Within r²SCAN+rVV10, BiOSe2Y (P4/nmm) is found to have a ΔEf of -1.90 eV atom⁻¹. MnPdO4 (C2/m) was studied in r²SCAN+U+rVV10, where its ΔEf equals -1.12 eV atom⁻¹. Within r²SCAN+rVV10, the tin molybdenum telluride SnMo6Te6 (C2/m) is found to have a ΔEf of -0.23 eV atom⁻¹. Co3NiPt4 (P1) was studied in PBEsol, where its ΔEf equals -0.06 eV atom⁻¹.